{"formula": "SrAg2SiS4", "sg": "I222", "case": "on the lattice of BaAg2SiS4", "xc": "GGA-PBEsol", "lowest optical phonon at the zone centre (negative if imaginary) [cm⁻¹]": 45.64}
{"formula": "B11 TiAg", "sg": "P4/nmm", "xc": "HSE06 hybrid DFT", "lowest optical phonon at the zone centre (negative if imaginary) [cm⁻¹]": 88.09}
{"formula": "half-Heusler TiPtGe", "sg": "F-43m, #216", "case": "-1% strain applied along the [001] axis", "xc": "WC", "lowest optical phonon at the zone centre (negative if imaginary) [cm⁻¹]": 194.2}
{"formula": "Hf2CSn MAX phase", "case": "strained +4.5% in shear between [1-100] and [0001]", "xc": "r2SCAN meta-GGA", "lowest optical phonon at the zone centre (negative if imaginary) [cm⁻¹]": 48.15}
{"formula": "ZrTi2AgIn2", "sg": "I4/mmm", "xc": "GGA-PBEsol", "lowest optical phonon at the zone centre (negative if imaginary) [cm⁻¹]": 74.99}
{"formula": "cubic strontium chloride", "xc": "rVV10", "lowest optical phonon at the zone centre (negative if imaginary) [cm⁻¹]": 144.2}
{"formula": "SrI2 (strontium iodide)", "sg": "R-3m, #166", "xc": "DFT-LDA", "lowest optical phonon at the zone centre (negative if imaginary) [cm⁻¹]": 73.89}
{"formula": "LiGaSeS", "sg": "I212121, #24", "xc": "rev-vdW-DF2", "lowest optical phonon at the zone centre (negative if imaginary) [cm⁻¹]": 77.81}
{"formula": "K2CuIrH6", "sg": "P-3m1", "case": "-0.5% biaxial strain in the (0001) plane", "xc": "r2SCAN meta-GGA", "lowest optical phonon at the zone centre (negative if imaginary) [cm⁻¹]": -50.46}
{"formula": "Mg2Y2LuIn", "sg": "P-3m1, #164", "case": "under biaxial strain of +1.5% in the (0001) plane, other dimensions fixed", "xc": "GGA-PBEsol", "lowest optical phonon at the zone centre (negative if imaginary) [cm⁻¹]": 72.65}
{"formula": "vanadium aluminum carbide MAX phase", "sg": "P63/mmc, #194", "case": "+4.5% strain applied along the [1-100] axis", "xc": "GGA-PBEsol", "lowest optical phonon at the zone centre (negative if imaginary) [cm⁻¹]": 109.2}
{"formula": "CdHgZn2Se4", "sg": "Cm, #8", "xc": "GGA-PBEsol", "lowest optical phonon at the zone centre (negative if imaginary) [cm⁻¹]": 24.06}
{"formula": "ScHfCu2", "sg": "I4/mmm, #139", "xc": "GGA-PBEsol", "lowest optical phonon at the zone centre (negative if imaginary) [cm⁻¹]": 91.65}
{"formula": "Cu2TiSTe2", "sg": "C2/m", "xc": "GGA-PBEsol", "lowest optical phonon at the zone centre (negative if imaginary) [cm⁻¹]": 41.00}
{"formula": "Ca3PbS4", "sg": "P4/mmm, #123", "case": "under 4 GPa pressure", "xc": "GGA-PBEsol", "lowest optical phonon at the zone centre (negative if imaginary) [cm⁻¹]": 50.32}
{"formula": "LaCuSn", "sg": "P63mc, #186", "case": "cell parameters taken from LaAuSn", "xc": "PET-MAD-S 1.6 (machine-learned potential)", "lowest optical phonon at the zone centre (negative if imaginary) [cm⁻¹]": 31.61}
{"formula": "GaAlB2N4", "sg": "R3m, #160", "xc": "PET-MAD-S 1.6 (machine-learned potential)", "lowest optical phonon at the zone centre (negative if imaginary) [cm⁻¹]": 133.1}
{"formula": "Si4GeSn3", "sg": "Cmm2, #35", "xc": "HSE06 hybrid DFT", "lowest optical phonon at the zone centre (negative if imaginary) [cm⁻¹]": 63.39}
{"formula": "LaGeNO2", "sg": "Imma, #74", "xc": "r2SCAN meta-GGA", "lowest optical phonon at the zone centre (negative if imaginary) [cm⁻¹]": 66.47}
{"formula": "RuCoNiAl3", "sg": "P4mm, #99", "case": "+1% equibiaxial strain in (110)", "xc": "r2SCAN meta-GGA", "lowest optical phonon at the zone centre (negative if imaginary) [cm⁻¹]": 136.4}
{"formula": "Na2LiAg3C6", "sg": "R32, #155", "case": "+1.5% strain applied along the [11-20] axis", "xc": "GGA-PBEsol", "lowest optical phonon at the zone centre (negative if imaginary) [cm⁻¹]": 33.59, "mean electronic relative permittivity": 3.831, "long-wavelength refractive index (mean over directions)": 1.957}
{"formula": "BaSrZn3O5", "sg": "Amm2, #38", "xc": "GGA-PBEsol", "lowest optical phonon at the zone centre (negative if imaginary) [cm⁻¹]": -185.3}
{"formula": "ZnAl2Se4 (zinc aluminum selenide)", "sg": "P-42m, #111", "case": "+1.5% [110] uniaxial strain, lateral dimensions fixed", "xc": "r2SCAN meta-GGA", "lowest optical phonon at the zone centre (negative if imaginary) [cm⁻¹]": 87.84, "mean electronic relative permittivity": 5.659, "long-wavelength refractive index (mean over directions)": 2.379}
{"formula": "Ga2NP", "sg": "R3m, #160", "xc": "r2SCAN meta-GGA", "lowest optical phonon at the zone centre (negative if imaginary) [cm⁻¹]": 71.09}
{"formula": "Y2CuAgSn", "sg": "Amm2, #38", "case": "under 4 GPa pressure", "xc": "r2SCAN meta-GGA", "lowest optical phonon at the zone centre (negative if imaginary) [cm⁻¹]": 79.27}
{"formula": "CoZrNi2Si4", "sg": "Pmm2, #25", "xc": "PET-OMat-S (machine-learned potential)", "remark": "doubtful: it relaxed to a cell whose proportions differ from the given one's by over 8%", "lowest optical phonon at the zone centre (negative if imaginary) [cm⁻¹]": 101.1}
{"formula": "Ta3Ir2In3", "sg": "P-62m, #189", "xc": "GGA-PBEsol", "lowest optical phonon at the zone centre (negative if imaginary) [cm⁻¹]": 82.40, "resistivity from phonons at 300 K (in the basal plane) [μΩ cm]": 75.35, "resistivity from phonons at 300 K (along c) [μΩ cm]": 59.63, "electron-phonon coupling constant λ": 0.677, "electrons' mean free path at 300 K [nm]": 3.835}
{"formula": "Ti2SSe2Te", "sg": "P3m1, #156", "xc": "r²SCAN+rVV10", "lowest optical phonon at the zone centre (negative if imaginary) [cm⁻¹]": 27.64}
{"formula": "YCu4Zn2", "sg": "I4/mmm, #139", "case": "+2.25% equibiaxial strain in (001)", "xc": "DFT-LDA", "lowest optical phonon at the zone centre (negative if imaginary) [cm⁻¹]": 105.9}
{"formula": "Sn3GeS2Se6", "sg": "P3m1", "xc": "optPBE-vdW", "lowest optical phonon at the zone centre (negative if imaginary) [cm⁻¹]": 11.66}
{"formula": "Sc2Se3 (scandium(III) selenide)", "sg": "R-3m, #166", "xc": "DFT-LDA", "lowest optical phonon at the zone centre (negative if imaginary) [cm⁻¹]": 69.33, "mean electronic relative permittivity": 10.35, "long-wavelength refractive index (mean over directions)": 3.216}
{"formula": "NiPdZn2As2", "sg": "P-4m2, #115", "xc": "HSE06 hybrid DFT", "lowest optical phonon at the zone centre (negative if imaginary) [cm⁻¹]": 70.56}